DFT results

InBN2 (R3m) by WC -> cell volume V (hexagonal axes) 124.7 Å³, number of atoms in the cell 12
Ti3Co7 (C2/m) by GGA-PBEsol -> unit cell volume 225.1 Å³, number of formula units Z 2
Sn4PbSe5 (I4/mmm) by GGA-PBE -> conventional cell volume (Z = 2) 564.8 Å³
cubic perovskite lead metastannate by SCAN -> unit cell volume (Z = 1) 67.00 Å³
Ga2TeSe (R3m) by r2SCAN+rVV10 -> unit cell volume (hexagonal axes) 329.5 Å³, number of atoms in the cell 12
Ti2Zr2C3N (R-3m) by rev-vdW-DF2 -> volume of the unit cell (hexagonal axes, 24 atoms) 272.8 Å³, volume per atom 11.37 Å³
Zn3Mg2S4Se (I-4m2) by PET-MAD-S 1.6 (machine-learned potential) -> conventional cell volume 428.1 Å³, number of formula units Z 2
rocksalt hafnium nitride by GGA-PBEsol -> unit cell volume (Z = 4) 91.36 Å³, volume per atom 11.42 Å³
Al5GaSi6P6 (Cm) by r2SCAN+D4 -> unit cell volume (Z = 2) 729.9 Å³
TaAuF6 (P42/mcm) by mBEEF -> cell volume (16 atoms) 251.3 Å³
Sn5ZnLi2 (I-42d) by r²SCAN -> volume of the unit cell 866.6 Å³, number of formula units Z 4, volume per atom 27.08 Å³
tetragonal thallium indium ditelluride by B3LYP -> cell volume V 607.7 Å³, number of formula units Z 4, volume per atom 37.98 Å³
InAu3Cu4 (Pmma) by r²SCAN -> unit cell volume 238.9 Å³, number of formula units Z 2
In3Al2As2Sb3 (Imm2) by DFT-LDA -> unit cell volume 586.6 Å³, number of formula units Z 2
CoRu2Ag (P4/mmm) by GGA-PBEsol -> cell volume V 53.29 Å³, number of atoms in the cell 4
Al4CuPt (I422) by GGA-PBEsol -> unit-cell volume (12 atoms) 183.0 Å³